First-principles data

Q: What does r²SCAN+rVV10 give for Si$_{0.91}$Ca$_{0.09}$O$_{1.18}$N$_{0.48}$ glass (remark: a learned potential made the glass)?
A: The Cahill minimum lattice thermal conductivity at 300 K is 1.2 W/m·K, the high-temperature k$_{min}$ from the Cahill model is 1.6 W/m·K, the v$_L$ is 7.26 km s⁻¹ and the transverse sound speed c$_T$ is 4.18 km s⁻¹.

Task: estimate the HSE06 + spin-orbit coupling result for n-type carriers in barium titanium vanadium oxide BaTiV$_2$O$_8$ (space group #12).
Answer: Seebeck coefficient S at T = 300 K and doping concentration 1e+18 cm⁻³ -544 uV/K, Seebeck coefficient S at T = 300 K and doping concentration 1e+19 cm⁻³ -348 uV/K, Seebeck coefficient S at T = 300 K and doping concentration 1e+20 cm⁻³ -165 uV/K and Seebeck coefficient S at T = 300 K and doping concentration 1e+21 cm⁻³ -32 uV/K